Crystal & Space group & System & Theory & Surface ionization energy [eV] \\
\hline
alpha-Al2O3 & R-3c & (0001) surface & r2SCAN+rVV10 & 6.64 \\
Au1 S4 V2 & Imm2, No. 44 & (031) slab, terminated by V over S and S, from the bulk band edges & DFT-HSE06 & 6.09 \\